First-principles data

With PBE+D3(BJ), we obtain for BiSbSe3 [C2/m, #12] a unit cell volume of 532.7 Å³ and a number of formula units Z of 4.

With WC, we obtain for GaCu2Ge3 [P-4m2, #115] a cell volume (6 atoms) of 99.33 Å³ and a volume per atom of 16.55 Å³.

With r2SCAN+U, we obtain for V2NiLi6O6F3 [P-31m, #162] a cell volume V (Z = 1) of 154.3 Å³.

Calculations on Fe15Mn40B [P1, #1] with DFT-r2SCAN yield a unit cell volume of 743.1 Å³ and a number of atoms in the cell of 56.

With r2SCAN+SOC, we obtain for Nb5W3 [Cmmm] a unit cell volume (16 atoms) of 272.9 Å³.

With DFT-HSE06, we obtain for Ga3Sr3N5 [P-1, #2] a volume of the conventional unit cell of 336.2 Å³ and a number of formula units Z of 2.

Calculations on Tl2SrTe2 [R-3m] with rev-vdW-DF2 yield a cell volume V (hexagonal axes) of 550.5 Å³ and a number of formula units Z of 3.

Calculations on Y2Zn2TaN5 [P1] with DFT-r2SCAN yield a conventional cell volume (80 atoms) of 1070 Å³.

Calculations on Tm4N2S3 [C2/m, #12] with DFT-r2SCAN yield a volume of the unit cell of 362.2 Å³, a number of formula units Z of 2 and a volume per atom of 20.12 Å³.

Calculations on Y2STe2 [R3m] with r2SCAN+D3(BJ) yield a unit-cell volume (hexagonal axes) of 468.7 Å³ and a number of atoms in the cell of 15.

With r2SCAN+rVV10, we obtain for SnSiF [P2/c, #13] a unit cell volume of 1493 Å³ and a number of formula units Z of 24.

Calculations on Zr2C [C2/m] with DFT-r2SCAN yield a unit cell volume (6 atoms) of 104.1 Å³ and a volume per atom of 17.34 Å³.

Calculations on 1T-chromium ditelluride with BEEF-vdW yield a volume of the unit cell of 81.39 Å³ and a number of atoms in the cell of 3.

With BEEF-vdW, we obtain for Al4CuMo5 [P4/mmm, #123] a cell volume of 151.6 Å³ and a number of formula units Z of 1.

With CHGNet 0.3.0 (machine-learned potential), we obtain for WNaO3 [Pm-3m, #221] a unit cell volume of 62.74 Å³, a number of formula units Z of 1 and a volume per atom of 12.55 Å³.

With DFT-r2SCAN, we obtain for WTa2ZrC4 [I-4m2, #119] a cell volume of 180.8 Å³ and a number of formula units Z of 2.

Calculations on Co2LiIO6 [R3, #146] with DFT-r2SCAN yield a unit cell volume (hexagonal axes) of 294.0 Å³, a number of atoms in the cell of 30 and a volume per atom of 9.801 Å³.

With PET-MAD-S 1.6+D3(BJ) (machine-learned potential), we obtain for demicheleite-(I) (bismuth thioiodide) a volume of the conventional unit cell (12 atoms) of 371.8 Å³ and a volume per atom of 30.99 Å³.

With DFT-PBEsol, we obtain for Sn2ZnCd3O8 [Pm, #6] a unit cell volume (14 atoms) of 171.9 Å³.

Calculations on ZrPo [P63/mmc, #194] with r2SCAN+SOC yield a unit cell volume of 106.0 Å³, a number of formula units Z of 2 and a volume per atom of 26.50 Å³.

Calculations on MoLaGe3 [P63/mmc, #194] with DFT-r2SCAN yield a volume of the unit cell (Z = 2) of 198.7 Å³.

With PET-OMat-S+D3(BJ) (machine-learned potential), we obtain for InAgSTe [Cc, #9] a volume of the unit cell (16 atoms) of 454.1 Å³ and a volume per atom of 28.38 Å³.

Calculations on RhCuBa2N2 [C2/c, #15] with DFT-r2SCAN yield a unit cell volume of 541.4 Å³ and a number of formula units Z of 4.

Calculations on Zn4BeS4Te [R3m, #160] with DFT-HSE06 yield a cell volume V (hexagonal axes) of 614.6 Å³, a number of formula units Z of 3 and a volume per atom of 20.49 Å³.